DFT results

- ZnCaSrSb$_2$ (space group Cmc2$_1$, #36): r²SCAN with spin–orbit coupling (remark: The undoped crystal's own electrons and holes change the coefficient by 10 μV/K or more up to 10¹⁹ per cm³ at 600 K and up to 10¹⁹ at 900 K, and the second set's often at heavier doping and lower temperature too. Those values, of which some even have their sign reversed, hang on the gap, and on giving electrons and holes the same relaxation time. r2SCAN usually makes a gap too narrow. HSE06 gives these bands a gap of 0.42 eV) undoped Seebeck coefficient (c, 300 K) 369 μV/K, undoped Seebeck coefficient (c, 600 K) 202 μV/K, undoped Seebeck coefficient (c, 900 K) 147 μV/K
- InZnON (space group Pmc2$_1$, #26): r²SCAN with spin–orbit coupling (remark: The undoped crystal's own electrons and holes change the coefficient by 10 μV/K or more up to 10¹⁸ per cm³ at 300 K, up to 10¹⁹ at 600 K and up to 10²⁰ at 900 K, and the second set's often at heavier doping and lower temperature too. Those values, of which some even have their sign reversed, hang on the gap, and on giving electrons and holes the same relaxation time. r2SCAN usually makes a gap too narrow. HSE06 gives these bands a gap of 1.10 eV) undoped Seebeck coefficient (a, 300 K) -116 μV/K, undoped Seebeck coefficient (a, 600 K) -22 μV/K, undoped Seebeck coefficient (a, 900 K) 5 μV/K, undoped Seebeck coefficient (b, 300 K) -299 μV/K, undoped Seebeck coefficient (b, 600 K) -176 μV/K, undoped Seebeck coefficient (b, 900 K) -145 μV/K
- Sb$_4$Se$_3$ (space group R$\bar{3}$m, #166): HSE06 with spin–orbit coupling undoped Seebeck coefficient (300 K) 54 μV/K, undoped Seebeck coefficient (600 K) 29 μV/K
- InBi$_2$AgS$_5$ (space group Cmc2$_1$, #36): HSE06 with spin–orbit coupling undoped Seebeck coefficient (a, 900 K) -180 μV/K, undoped Seebeck coefficient (b, 900 K) -359 μV/K, undoped Seebeck coefficient (c, 900 K) -589 μV/K
- CdAg$_2$SiTe$_3$Se (space group Cm, #8): r²SCAN with spin–orbit coupling (remark: The undoped crystal's own electrons and holes change the coefficient by 10 μV/K or more up to 10¹⁸ per cm³ at 600 K and up to 10¹⁹ at 900 K, and the second set's often at heavier doping and lower temperature too. Those values hang on the gap, and on giving electrons and holes the same relaxation time. r2SCAN usually makes a gap too narrow. HSE06 gives these bands a gap of 1.01 eV) undoped Seebeck coefficient (best conducting, 300 K) -275 μV/K, undoped Seebeck coefficient (best conducting, 600 K) -172 μV/K, undoped Seebeck coefficient (best conducting, 900 K) -125 μV/K, undoped Seebeck coefficient (second, 300 K) -870 μV/K, undoped Seebeck coefficient (second, 600 K) -458 μV/K, undoped Seebeck coefficient (second, 900 K) -318 μV/K
- SnCdAg$_2$Te$_3$S (space group Cm, #8): r²SCAN with spin–orbit coupling (remark: The undoped crystal's own electrons and holes change the coefficient by 10 μV/K or more up to 10¹⁸ per cm³ at 300 K, up to 10¹⁹ at 600 K and up to 10²⁰ at 900 K, and the second set's often at heavier doping and lower temperature too. Those values, of which some even have their sign reversed, hang on the gap, and on giving electrons and holes the same relaxation time. r2SCAN usually makes a gap too narrow. HSE06 gives these bands a gap of 0.57 eV) undoped Seebeck coefficient (third, 300 K) -326 μV/K, undoped Seebeck coefficient (third, 600 K) -227 μV/K, undoped Seebeck coefficient (third, 900 K) -204 μV/K
- CuMgAs (space group P4/nmm, #129): HSE06 with spin–orbit coupling undoped Seebeck coefficient (300 K) 147 μV/K, undoped Seebeck coefficient (600 K) 99 μV/K, undoped Seebeck coefficient (900 K) 73 μV/K
- alpha-strontium disilicide: HSE06 with spin–orbit coupling undoped Seebeck coefficient (300 K) 110 μV/K, undoped Seebeck coefficient (600 K) 93 μV/K, undoped Seebeck coefficient (900 K) 85 μV/K